First-principles data

Compound & Symmetry & Theory & Remark & Magnetic moment [μB per formula unit] \\
\hline
FeAlO$_{3}$ & R3c, No. 161 & r2SCAN & - & 0.00 \\
KAgCO$_{3}$ & Ibca, No. 73 & r2SCAN+rVV10 & - & 0.00 \\
Ti$_{2}$WMo$_{3}$Re$_{4}$ & R$\bar{3}$m, No. 166 & r2SCAN & - & 0.00 \\
MnRuPtAl & F-43m & HSE06 & other calculations of this phase find no net moment & 4.42 \\
Zn$_{2}$GeVAs$_{4}$ & I$\bar{4}$2m, No. 121 & r2SCAN & not the ground state & 1.00 \\
Li$_{2}$NbF$_{6}$ & P$\bar{3}$1m, No. 162 & r2SCAN & the magnetic order is undecided & 1.00 \\
Ba3P2S8 & R-3m & r2SCAN+rVV10 & - & 0.00 \\
Mn3FePt6 & Cm & r2SCAN & the magnetic order is undecided & 0.00 \\
La$_{3}$BiO & Pm$\bar{3}$m, No. 221 & r2SCAN+rVV10 & - & 0.00 \\
BaRhAsF & P4/nmm, No. 129 & r2SCAN & - & 0.39 \\
Fe$_{3}$Co$_{2}$Pd & P4/mmm, No. 123 & PBEsol & another spin order may be lower & 12.00 \\
Hf$_{5}$Co$_{4}$Pd & P4/mmm, No. 123 & r2SCAN & - & 0.00 \\
Ra$_{2}$ZnSi & P6$_{3}$/mmc, No. 194 & PBEsol & - & 0.00 \\
Ba$_{5}$Au$_{2}$In & I4/mcm, No. 140 & r2SCAN & - & 0.35 \\
KMg3SbTe2 & P63mc & r2SCAN & - & 0.00 \\
Cr$_{4}$Ir$_{5}$Zn & P4/mmm, No. 123 & r2SCAN & - & 0.00 \\
MnNi$_{5}$P & P4/mmm, No. 123 & HSE06 & - & 6.21 \\
Mn2SnGe & P-1 & r2SCAN & the magnetic order is undecided & 5.8 \\
Ti$_{3}$NbGe$_{2}$ & Pmc2$_{1}$, No. 26 & r2SCAN & - & 1.8 \\
Co$_{4}$Cu$_{3}$Ag & P$\bar{6}$m2, No. 187 & optB86b-vdW & another spin order may be lower & 6.13 \\
TiCoRuGe & F$\bar{4}$3m, No. 216 & r2SCAN & - & 0.00 \\
CrF4 & I41md & r2SCAN+U & - & 0.00 \\
Ba$_{20}$Ca$_{20}$Mg$_{19}$Si$_{3}$P$_{38}$ & Cm, No. 8 & LAK & - & 0.00 \\
MnGe & P213 & r2SCAN & other calculations of this phase find no net moment & 2.23 \\
Cs$_{2}$AgTaTeS$_{3}$ & Cc, No. 9 & r2SCAN+rVV10 & - & 0.00 \\
La$_{2}$OsSe & R$\bar{3}$m, No. 166 & r2SCAN & - & 0.00 \\
Pt$_{6}$Cu$_{5}$In & P2/m, No. 10 & r2SCAN & - & 0.00 \\
RbLaBe$_{4}$N$_{4}$ & P4/nbm, No. 125 & r2SCAN & - & 0.00 \\
TiCrN$_{2}$ & P4/mmm, No. 123 & LDA & other calculations of this phase find no net moment & 2.18 \\
IrI3 & C2/m & r2SCAN+rVV10 & - & 0.00 \\
Pu$_{2}$Mo$_{3}$Si$_{4}$ & P2$_{1}$/c, No. 14 & r2SCAN & - & 9.57 \\
SrV$_{2}$Si$_{2}$O$_{8}$ & P$\bar{3}$, No. 147 & PBE+U & another spin order may be lower & 4.00 \\